Calculated properties

Q: What does DFT (r2SCAN) give for the (100) facet of Al₁₆Pt₇Ti₆ (space group Fm3̄m, No. 225) (outermost layer half a layer of Pt, subsurface Ti)?
A: The mean tensile surface stress (τ_11 + τ_22)/2 is 1.7 N/m.

Task: estimate the r2SCAN+rVV10 result for the (122) surface of C6H4CuN5 (space group P-1) (ending in CuN over N).
Answer: mean tensile surface stress (τ_11 + τ_22)/2 -0.1 N/m

Task: estimate the r2SCAN+rVV10 result for the (001) surface of Ag2MgGeTe4 (space group I-42m) (ending in half a plane of Ag over 2 Te).
Answer: mean tensile surface stress (τ_11 + τ_22)/2 0.2 N/m

Q: What does DFT (r2SCAN) give for the (10-11) surface of Ho2Zn17 (space group R-3m) (ending in half a plane of Zn over 2 Zn)?
A: The mean tensile surface stress (τ_11 + τ_22)/2 is 1.0 N/m.

Q: What does DFT (r2SCAN) give for the (101̄2) facet of Au₄CaSr (space group P6/mmm, No. 191) (outermost layer Au, subsurface Au and SrCa)?
A: The mean tensile surface stress (τ_11 + τ_22)/2 is 0.5 N/m.

Q: What does r2SCAN+rVV10 give for the (101) facet of RhY₆Te₂ (space group Pnma, No. 62) (outermost layer Y, subsurface 2 Y)?
A: The mean tensile surface stress (τ_11 + τ_22)/2 is 1.3 N/m.

Q: What does DFT (r2SCAN) give for the (101) facet of CoTiSi (space group Pnma, No. 62) (outermost layer Si, subsurface Ti)?
A: The mean tensile surface stress (τ_11 + τ_22)/2 is 0.6 N/m.

Task: estimate the DFT (r2SCAN) result for the (010) surface of Sc2SiS (space group Cmcm) (ending in S over Sc).
Answer: mean tensile surface stress (τ_11 + τ_22)/2 2.0 N/m

Q: What does DFT (r2SCAN) give for the (100) facet of Gd₄GeO₈ (space group Pnma, No. 62) (outermost layer 2 O, subsurface Gd and Ge)?
A: The mean tensile surface stress (τ_11 + τ_22)/2 is -0.5 N/m.

Q: What does DFT (r2SCAN) give for the (001) facet of m-Nb₁₂O₂₉ (outermost layer 2 O, subsurface O, 2 O and 3 Nb)?
A: The mean tensile surface stress (τ_11 + τ_22)/2 is 2.7 N/m.

Task: estimate the DFT (r2SCAN) result for the (110) facet of AuTh₂ (space group I4/mcm, No. 140) (outermost layer half a layer of Th, subsurface Th).
Answer: mean tensile surface stress (τ_11 + τ_22)/2 0.7 N/m

Q: What does DFT (r2SCAN) give for the (11-20) surface of Fe2Si (space group P-3m1) (ending in Fe2Si over Fe2Si)?
A: The mean tensile surface stress (τ_11 + τ_22)/2 is 1.9 N/m.

Q: What does DFT (r2SCAN) give for the (0001) facet of In₃Pt₂ (space group P3̄m1, No. 164) (outermost layer In, subsurface Pt)?
A: The mean tensile surface stress (τ_11 + τ_22)/2 is 2.0 N/m.

Q: What does r2SCAN+rVV10 give for the (150) facet of SnS (stannous sulfide) (space group Cmc2₁, No. 36) (outermost layer Sn, subsurface S and Sn)?
A: The mean tensile surface stress (τ_11 + τ_22)/2 is 0.6 N/m.

Task: estimate the DFT (r2SCAN) result for the (100) facet of A15 IrV₃ (outermost layer half a layer of V, subsurface V₂Ir).
Answer: mean tensile surface stress (τ_11 + τ_22)/2 3.1 N/m

Q: What does DFT (r2SCAN) give for the (103) facet of Co₂BaGe₂ (space group I4/mmm, No. 139) (outermost layer Co, subsurface Ge)?
A: The mean tensile surface stress (τ_11 + τ_22)/2 is 0.1 N/m.

Task: estimate the DFT (r2SCAN) result for the (101) facet of α-VSr₂O₄ (outermost layer half a layer of O, subsurface Sr).
Answer: mean tensile surface stress (τ_11 + τ_22)/2 0.2 N/m

Q: What does r2SCAN+rVV10 give for the (101̄0) facet of Bi₅HfLa₃ (space group P6₃/mcm, No. 193) (outermost layer La, subsurface Bi)?
A: The mean tensile surface stress (τ_11 + τ_22)/2 is 0.5 N/m.

Q: What does DFT (r2SCAN) give for the (101̄) facet of IrBiO₄ (space group P2₁/c, No. 14) (outermost layer Bi, subsurface IrO)?
A: The mean tensile surface stress (τ_11 + τ_22)/2 is -0.4 N/m.

Q: What does DFT (r2SCAN) give for the (021) surface of Ti (space group Cmcm) (ending in Ti over Ti and Ti)?
A: The mean tensile surface stress (τ_11 + τ_22)/2 is 0.7 N/m.

Q: What does DFT (r2SCAN) give for the (100) facet of V₂NiS₄ (space group C2/m, No. 12) (outermost layer half a layer of Ni, subsurface S)?
A: The mean tensile surface stress (τ_11 + τ_22)/2 is -0.2 N/m.

Task: estimate the DFT (r2SCAN) result for the (110) facet of Zr₅HfN₃ (space group Cmmm, No. 65) (outermost layer half a layer of N, subsurface Hf).
Answer: mean tensile surface stress (τ_11 + τ_22)/2 2.4 N/m

Q: What does DFT (r2SCAN) give for the (103) surface of PrRh2Ge2 (space group I4/mmm) (ending in Rh over Ge)?
A: The mean tensile surface stress (τ_11 + τ_22)/2 is -0.3 N/m.

Task: estimate the DFT (r2SCAN) result for the (110) facet of Sn₂CuSr (space group Cmcm, No. 63) (outermost layer Sr, subsurface Sn).
Answer: mean tensile surface stress (τ_11 + τ_22)/2 0.9 N/m

Task: estimate the DFT (r2SCAN) result for the (101̄2) facet of Y₅Ge₃C (space group P6₃/mcm, No. 193) (outermost layer half a layer of C, subsurface Ge).
Answer: mean tensile surface stress (τ_11 + τ_22)/2 -0.5 N/m

Q: What does DFT (r2SCAN) give for the (011) surface of Ba2Bi2O5 (space group P21/c) (ending in Bi over O)?
A: The mean tensile surface stress (τ_11 + τ_22)/2 is -0.2 N/m.

Q: What does DFT (r2SCAN) give for the (103) facet of Rh₂CaGe₂ (space group I4/mmm, No. 139) (outermost layer Rh, subsurface Ge)?
A: The mean tensile surface stress (τ_11 + τ_22)/2 is -0.2 N/m.

Q: What does r2SCAN+rVV10 give for the (111) facet of SnO (tin(II) oxide) (space group Cmce, No. 64) (outermost layer SnO, subsurface O)?
A: The mean tensile surface stress (τ_11 + τ_22)/2 is -0.1 N/m.

Q: What does DFT (r2SCAN) give for the (100) facet of Ru₃W (space group Pmmn, No. 59) (outermost layer Ru3W, subsurface Ru3W)?
A: The mean tensile surface stress (τ_11 + τ_22)/2 is 3.1 N/m.

Q: What does DFT (r2SCAN) give for the (111) facet of Au₂P₃ (space group C2/m, No. 12) (outermost layer half a layer of Au, subsurface P)?
A: The mean tensile surface stress (τ_11 + τ_22)/2 is 0.4 N/m.

Task: estimate the r2SCAN+rVV10 result for the (001) facet of Y₄N₂Te₃ (space group P2₁/c, No. 14) (outermost layer Te, subsurface 2 Te).
Answer: mean tensile surface stress (τ_11 + τ_22)/2 0.5 N/m

Task: estimate the r2SCAN+rVV10 result for the (112̄) facet of La₆SiSe₂S₃ (space group C2/m, No. 12) (outermost layer La₆SiSe₂S₃, subsurface La₆SiSe₂S₃).
Answer: mean tensile surface stress (τ_11 + τ_22)/2 1.0 N/m